Simulation summary

When Tl3PrNd2Se6 (C2/m) is calculated with r2SCAN+rVV10 (remark: 4f levels left out), the ΔE_hull is 0.0 meV per atom, the ρ is 6.87 g/cm3 and the DFT+SOC formation energy is -1.548 eV/atom.
When BaWN3 (P2) is calculated with r2SCAN shifted to the HSE06 gap, the static refractive index n(0) is 2.61, the clamped-ion dielectric permittivity ε(∞) is 6.79, the refractive index at 589 nm is 3.39, the optical birefringence (λ → ∞) is 0.655, the birefringence at 589 nm is 2.029 and the direct absorption edge (α = 1 μm⁻¹) is 2.11 eV.
We ran DFT-r2SCAN on Ti2GaN (P63/mmc) and found that its average QTAIM charge of Ti is 1.45 e, its average QTAIM charge of Ga is -1.00 e and its average QTAIM charge of N is -1.90 e.
We ran PET-OMat-S (machine-learned potential) on HfMoSi2C4 (P3m1) and found that its lowest ω_opt(Γ) (< 0 if imaginary) is 56.85 1/cm.
We ran r2SCAN+rVV10 on NaInSeS (I212121) and found that its absolute value of the nuclear quadrupole coupling constant of indium is 120 MHz, its highest pure quadrupole resonance frequency of indium is 19.8 MHz, its electric field gradient Vzz at Se is -20.3 ×10²¹ V/m², its selenium electric field gradient (EFG) asymmetry parameter is 0.75, its electric field gradient Vzz at S is -10.2 ×10²¹ V/m² and its sulfur electric field gradient (EFG) asymmetry parameter is 0.77.
We ran BEEF-vdW on B19 TiPd (Pmma) (under biaxial strain of +2.4% in the (100) plane, other dimensions fixed) and found that its lowest ω_opt(Γ) (< 0 if imaginary) is 63.84 1/cm.
We ran DFT-r2SCAN on Co3Si4 (Pnma) and found that its average QTAIM atomic volume of Co is 12.4 Å³ and its average QTAIM atomic volume of Si is 11.5 Å³.
When FeNiP4 (P2/m) is calculated with DFT-r2SCAN, the modulus of elasticity in shear is 123 GPa, the Young's modulus (Y) is 295 GPa, the Poisson's ratio is 0.20, the ρ is 4.98 g/cm3, the hydrostatic bulk modulus is 155 GPa and the universal anisotropy is 1.2.
When Ni9GaAs2 (P4/mmm) is calculated with DFT-r2SCAN, the number of 4s electrons per arsenic atom in filled states is 1.7, the arsenic 4s band centre (filled states only, Fermi level at zero) is -12.84 eV, the number of 4p electrons per arsenic atom in filled states is 3.7 and the arsenic 4p band centre (filled states only, Fermi level at zero) is -5.99 eV.
We ran DFT-r2SCAN on TaAu4Zn5 (P4/mmm) and found that its spectral width of the hyperbolic regime is 0.00 eV and its mean imaginary dielectric constant ε₂ due to interband transitions at wavelengths of 800 to 2500 nm is 42.
We ran DFT-r2SCAN on SrPuRuO6 (P-31c) and found that its ΔE to next VB (same spin) is 0.00 eV.
We ran DFT-r2SCAN on La2Cu4AgGe3 (P-4m2) and found that its modulus of elasticity in shear is 42.3 GPa, its Young's modulus (Y) is 111 GPa, its Poisson's ratio is 0.31, its ρ is 7.75 g/cm3, its hydrostatic bulk modulus is 99.6 GPa and its universal anisotropy is 0.37.
As measured, V4O7 (P-1) has a Debye temperature of 729 K. We ran DFT-PBE on Magnéli phase V4O7 and found that its vL is 8.22 km/s, its transverse sound velocity vt is 4.29 km/s and its Debye temperature θD is 657 K.
We ran DFT-r2SCAN on Lu2MnS4 thiospinel and found that its bulk-to-shear modulus ratio is 2.45, its longitudinal elastic wave velocity (vl) is 4.47 km/s, its shear wave velocity is 2.30 km/s, its average sound velocity is 2.57 km/s, its Debye temperature θD is 269 K and its minimal lattice thermal conductivity (k_min) is 0.62 W m-1 K-1.
We ran DFT-HSE06 on LaBiZnFeO6 (Pc) and found that its computed band gap is 1.0 eV.
We ran DFT-PBEsol on Lu2CuAl3 (Cm) and found that its lowest ω_opt(Γ) (< 0 if imaginary) is 60.23 1/cm, its electron-phonon coupling constant λ is 0.455 and its 300 K electron mean free path is 4.436 nm.